First-principles data

Crystal  Space group  Functional  Absorption cross section per unit volume of a small sphere in water from 400 to 700 nm [μm²/μm³]  Absorption cross section per unit volume of a small sphere in water from 700 to 1350 nm [μm²/μm³]
V3PtC  Pm-3m  r²SCAN  11  3.6
CaAg6Zn6  Immm  r²SCAN  17  2.2
Y$_{4}$Pd$_{15}$In  P4/mmm  r²SCAN  9.9  6.7
TaFeCoPt  Pmmm  r²SCAN  7.4  2.3
Mg$_{8}$PtZn$_{2}$  C2/m  r²SCAN  10  3.1
SrAg$_{3}$Sn  Cm  r²SCAN  20  5.2
V$_{8}$Ru  I4/mmm  r²SCAN  9.4  4.8
Rh$_{4}$Pb$_{5}$  Fmmm  r²SCAN  14  3.1
Ni$_{5}$SiTe$_{2}$  I4/mmm  r²SCAN+rVV10  23  4.0
MgPt$_{5}$Zn$_{2}$  I4/mmm  r²SCAN  14  4.3
La$_{2}$Pd$_{3}$ZnGe$_{4}$  P$\bar{4}$m2  r²SCAN  18  7.9
Y$_{6}$Rh$_{5}$Pt  Cmmm  r²SCAN  25  5.7
ZrIrIn2  Cmcm  r²SCAN  14  3.7
Cu$_{15}$Ga$_{4}$Si  P4/mmm  r²SCAN  25  2.3
YHfPt$_{4}$Ga$_{2}$  P$\bar{6}$m2  r²SCAN  17  6.2
Ca$_{3}$Pd$_{2}$Au$_{7}$  R$\bar{3}$m  r²SCAN  26  5.5
Ti$_{3}$Se  I$\bar{4}$  r²SCAN  14  4.2
IrCu$_{4}$Zn$_{5}$  P4/mmm  r²SCAN  25  2.6
BaMg$_{4}$In$_{8}$  I4/mmm  r²SCAN  8.8  2.7
Zn$_{7}$Ga$_{4}$Al  P$\bar{3}$m1  r²SCAN  4.4  0.91